{"formula": "(101)-oriented GePtTb surface", "sg": "Pnma", "xc": "RPBE", "RPBE adsorption energy of C [eV]": 2.85}
{"formula": "Co2F6Ni", "sg": "P42/mnm", "case": "evaluated at temperature T = 300 K", "xc": "r2SCAN+U", "phonon frequency at which cumulative κ_lat reaches 50% of the total [cm^-1]": 84, "phonon frequency at which cumulative κ_lat reaches 90% of the total [cm^-1]": 205}
{"formula": "Ge3SeTe2", "sg": "P3m1", "xc": "PET-OMAD-S (machine-learned potential)", "elastic tensor component C44 [GPa]": 35.62, "ν (Hill average)": 0.244, "aggregate compressional wave velocity VP [km s⁻¹]": 3.482, "S-wave velocity of the polycrystalline material [km s⁻¹]": 2.026, "Debye temperature derived from elastic moduli [K]": 229.8}
{"formula": "HMnTi", "sg": "Pmma", "xc": "r2SCAN meta-GGA", "mass per unit volume [g/cm³]": 5.41, "atomization energy per atom [eV per atom]": 3.66, "DOS at the Fermi level [per eV per atom]": 0.38}
{"formula": "Hf4AlC3", "sg": "P63/mmc", "xc": "r2SCAN meta-GGA", "magnetization M [Bohr magnetons per atom]": 0.0}
{"formula": "Cu2SnS3", "sg": "Cc", "xc": "r2SCAN meta-GGA", "dω_max/dP [cm-1/GPa]": 6.0, "Grüneisen constant of the highest-frequency vibration": 1.26, "lowest Grüneisen parameter among modes from 50 cm-1 upward": -1.2, "bulk modulus (K) [GPa]": 75}
{"formula": "Cl6MgPu", "sg": "C2/m", "xc": "r2SCAN+rVV10", "theoretical minimum vertical gap between the valence and conduction bands [eV]": 1.18, "theoretical band gap with SOC [eV]": 1.06}
{"formula": "Ag5Co", "sg": "P4/mmm", "xc": "PBEsol+DMFT", "theoretical band gap [eV]": 0.0}
{"formula": "AuCTi2", "sg": "R3m", "xc": "rev-vdW-DF2", "DOS near EF (about ±0.2 eV) [states/eV per atom]": 0.994, "average vF [10⁵ m/s]": 1.716}
{"formula": "C3Ga2N3Zr8", "sg": "P-3m1", "xc": "r2SCAN meta-GGA", "n(Zr 4d) per atom summed over filled states": 2.7, "band center ε_4d − EF of occupied Zr states [eV]": -3.21, "n(Ga 4s) per atom summed over filled states": 1.2, "band center ε_4s − EF of occupied Ga states [eV]": -5.96, "n(Ga 4p) per atom summed over filled states": 2.2, "band center ε_4p − EF of occupied Ga states [eV]": -2.12}
{"formula": "MgMnS4Sn", "sg": "Imma", "xc": "HSE06 hybrid DFT", "theoretical minimum vertical gap between the valence and conduction bands [eV]": 0.59}
{"formula": "AsCd2HgI3", "sg": "Pm", "xc": "GGA-PBEsol", "E_f [eV per atom]": -0.5}
{"formula": "cubic Xe(111)/rhombohedral Sb2TeSe2(0001) heterojunction", "xc": "r2SCAN+rVV10 with HSE06 band edges", "VBO (Xe relative to Sb2TeSe2) [eV]": -3.04, "CBO (Xe relative to Sb2TeSe2) [eV]": 3.42}
{"formula": "(100)-oriented Ag2AlGaY surface", "sg": "P4/nmm", "case": "t_film = 8.3 Å", "xc": "r2SCAN meta-GGA", "theoretical band gap [eV]": 0.0}
{"formula": "Al2CaPd4Y", "sg": "P-6m2", "xc": "r2SCAN meta-GGA", "E_f [eV per atom]": -0.9}
{"formula": "Ga4Mg5Pd", "sg": "P4/mmm", "xc": "r2SCAN meta-GGA", "Vzz(Pd) [×10²¹ V/m²]": 1.28, "quadrupole asymmetry parameter for palladium": 0.00, "Pd quadrupolar coupling magnitude [MHz]": 20.5, "max. NQR freq. (Pd) [MHz]": 6.14}
{"formula": "C8H10N8O4Zn2", "sg": "C2/c", "xc": "r2SCAN+rVV10 shifted to the HSE06 gap", "energy at which direct absorption first reaches 1 per micrometre [eV]": 5.38, "theoretical absorption onset relative to the band gap [eV]": 0.00, "energy at which direct absorption first reaches 10 per micrometre [eV]": 5.48, "direct-transition absorption coefficient α(589 nm) [per μm]": 0.00, "limiting efficiency of a 0.5-micrometre-thick solar cell based on the direct absorption spectrum [%]": 0.0}
{"formula": "ordered Cd0.8Zn0.2Se0.2Te0.8", "sg": "I-4m2", "case": "(001) in-plane biaxial strain of -1.5%", "xc": "Stillinger-Weber (force field)", "softest optical mode frequency at q = 0 (negative if unstable) [cm^-1]": 40.60}
{"formula": "BaCu2O2", "sg": "I41/amd", "case": "under +4.5% shear between [100] and [001]", "xc": "r2SCAN+D3(BJ)", "E_strain [meV per atom]": 1.881, "shear component of the stress tensor [GPa]": 0.827}
{"formula": "perovskite CrInO3", "xc": "r2SCAN+U", "shear modulus [GPa]": 99, "Young's modulus (Y) [GPa]": 257}
{"formula": "C4GeHfTi2", "sg": "P3m1", "xc": "EV93", "remark": "doubtful", "relative permittivity εr (electronic contribution, averaged over directions)": 15.00, "long-wavelength index of refraction (isotropic average)": 3.873}
{"formula": "AlGe2Ta5", "sg": "I4/mcm", "case": "wavelength: 1240, thickness: 10", "xc": "r2SCAN meta-GGA", "b* component in CIE L*a*b* color space": 4, "CIELAB chroma C*ab": 4, "solar absorptance αs (flat surface) [%]": 45, "visible light transmission (VLT) at 10 nm film thickness [%]": 23, "hyperbolic bandwidth [eV]": 0.00, "difference in %R between polarizations (λ = 1240 nm) [points]": 4}
{"formula": "NiSc", "sg": "Cmcm", "xc": "r2SCAN meta-GGA", "absorption cross section per unit volume of a small sphere in water from 400 to 700 nm [μm²/μm³]": 16, "absorption cross section per unit volume of a small sphere in water from 700 to 1350 nm [μm²/μm³]": 5.4}
{"formula": "CsCl-type HgLa", "xc": "r2SCAN meta-GGA", "shear modulus [GPa]": 17.5, "Young's modulus (Y) [GPa]": 47.5, "Poisson's ratio ν": 0.36, "mass per unit volume [g/cm³]": 9.53, "bulk modulus [GPa]": 55.9, "elastic anisotropy index Aᵁ": 0.58}